Calculated properties

Q: What does r2SCAN+U shifted to the HSE06 gap give for FeYF₆ in Fm3̄m?
A: The direct optical absorption onset E_onset at 10 μm⁻¹ is 6.54 eV, the direct optical absorption coefficient α at λ = 589 nm is 0.00 per μm and the ideal solar cell efficiency for a 0.5 μm thick absorber with direct absorption only is 0.0 %.

Task: estimate the r2SCAN+rVV10 shifted to the HSE06 gap result for PdPaI6 in C2/m.
Answer: direct optical absorption onset E_onset at 10 μm⁻¹ 1.34 eV and ideal solar cell efficiency for a 0.5 μm thick absorber with direct absorption only 31.9 %

Q: What does r2SCAN shifted to the HSE06 gap give for Ca4Sb6O19 in I23?
A: The direct optical absorption onset E_onset at 10 μm⁻¹ is 5.60 eV, the direct optical absorption coefficient α at λ = 589 nm is 0.00 per μm and the ideal solar cell efficiency for a 0.5 μm thick absorber with direct absorption only is 0.0 %.

Q: What does r2SCAN shifted to the HSE06 gap give for HgMg₃S₄ in P4̄3m?
A: The direct optical absorption onset E_onset at 10 μm⁻¹ is 3.63 eV, the direct optical absorption coefficient α at λ = 589 nm is 0.00 per μm and the ideal solar cell efficiency for a 0.5 μm thick absorber with direct absorption only is 4.6 %.

Q: What does r2SCAN+U+rVV10 shifted to the HSE06 gap give for VNiBr₆ in P3̄1m?
A: The direct optical absorption onset E_onset at 10 μm⁻¹ is 1.80 eV and the ideal solar cell efficiency for a 0.5 μm thick absorber with direct absorption only is 24.6 %.

Task: estimate the r2SCAN+rVV10 shifted to the HSE06 gap result for Re₂OF₈ in C2/m.
Answer: direct optical absorption onset E_onset at 10 μm⁻¹ 1.04 eV and ideal solar cell efficiency for a 0.5 μm thick absorber with direct absorption only 27.7 %

Task: estimate the r2SCAN+U shifted to the HSE06 gap result for UCoBa₂O₆ in Fm3̄m.
Answer: direct optical absorption onset E_onset at 10 μm⁻¹ 3.97 eV, direct optical absorption coefficient α at λ = 589 nm 0.00 per μm and ideal solar cell efficiency for a 0.5 μm thick absorber with direct absorption only 0.6 %